Calculated properties

Formula  Case  Functional  Remark  Metastable transition level above valence band (0/-1) [eV]
AlAs  Be–vacancy complex (BeAl–VAl)  r2SCAN  the host may rearrange around Be_Al–v_Al(0); Be_Al–v_Al can rearrange into a lower defect  0.64